Computed values

Compound, Symmetry, Theory, Result
InCuPdTa, F-43m, PBEsol+DMFT, electronic specific heat coefficient 4.212 mJ/(mol K²)
Ta2Ni7, C2/m, r2SCAN meta-GGA, E_hull 17 meV per atom; cohesive energy Ec 5.67 eV/atom; density of states at the Fermi energy 0.61 per eV per atom; band-structure Sommerfeld coefficient γ_band 12.87 mJ/(mol K²); volumetric mass density 12.08 g/cm^3; E_form (SOC) -0.287 eV/atom
Rh2LaSb, Pnma, r2SCAN meta-GGA, E_hull 5 meV per atom; cohesive energy Ec 5.20 eV/atom; density of states at the Fermi energy 0.49 per eV per atom; band-structure Sommerfeld coefficient γ_band 4.60 mJ/(mol K²); volumetric mass density 9.18 g/cm^3; E_form (SOC) -0.859 eV/atom
WTiN2, P4/mmm, r2SCAN meta-GGA, E_hull 317 meV per atom; cohesive energy Ec 6.45 eV/atom; density of states at the Fermi energy 0.50 per eV per atom; band-structure Sommerfeld coefficient γ_band 4.72 mJ/(mol K²); volumetric mass density 11.01 g/cm^3; E_form (SOC) -0.881 eV/atom
Cu3Al, -, r2SCAN meta-GGA, relative formation volume -4.10 %; enthalpy of formation -77.92 kJ/mol; reaction energy for formation from competing phases -5.88 kJ/mol; modulus of elasticity in tension 141.700 GPa; bulk modulus 151.5 GPa; rigidity modulus 52.7 GPa
Au3CuNi8, P-6m2, PBEsol+DMFT, electronic specific heat coefficient 143.9 mJ/(mol K²)
SnCrCdS4, Imma, r2SCAN meta-GGA, E_hull 67 meV per atom; cohesive energy Ec 3.54 eV/atom; density of states at the Fermi energy 0.25 per eV per atom; band-structure Sommerfeld coefficient γ_band 4.13 mJ/(mol K²); volumetric mass density 4.53 g/cm^3; E_form (SOC) -0.728 eV/atom
stannite SnZnAg2Te4, -, r2SCAN+rVV10, vibrational entropy S_vib at T = 50 K 81.6 J/(mol K); vibrational entropy S_vib at T = 100 K 173.6 J/(mol K); vibrational entropy S_vib at T = 200 K 296.0 J/(mol K); vibrational entropy S_vib at T = 298 K 372.8 J/(mol K); vibrational entropy S_vib at T = 600 K 510.4 J/(mol K); vibrational entropy S_vib at T = 1000 K 611.2 J/(mol K)